Computed values

PtSn2S3Se3 (P3m1, #156), +2.4% uniaxial strain along [0001] by r²SCAN+D3(BJ) (remark: without LO-TO splitting) -> highest phonon wavenumber at q = 0 (without LO–TO splitting) 339 1/cm
Ti7Ge (Pm-3, #200) by DFT (r2SCAN) (remark: without LO-TO splitting) -> highest phonon wavenumber at q = 0 (without LO–TO splitting) 304 1/cm
InKO2 (R-3m, #166) by B3LYP (remark: without LO-TO splitting) -> highest phonon wavenumber at q = 0 (without LO–TO splitting) 481 1/cm
PuSi (Fm-3m, #225) by DFT (PBEsol) (remark: not the ground state; without LO-TO splitting) -> highest phonon wavenumber at q = 0 (without LO–TO splitting) 235 1/cm
C2H2N6O4 (P2_1/c, #14), at 4.5 GPa by rVV10 (remark: without LO-TO splitting) -> highest phonon wavenumber at q = 0 (without LO–TO splitting) 3128 1/cm
TaB2 (I4_1/amd, #141) by DFT (r2SCAN) (remark: without LO-TO splitting) -> highest phonon wavenumber at q = 0 (without LO–TO splitting) 785 1/cm
AlCrSnO6 (P42nm) by r²SCAN+U (remark: without LO-TO splitting) -> highest phonon wavenumber at q = 0 (without LO–TO splitting) 789 1/cm
Al5Ag3 (Cm, #8) by PET-MAD-S 1.6 (machine-learned potential) (remark: without LO-TO splitting) -> highest phonon wavenumber at q = 0 (without LO–TO splitting) 322 1/cm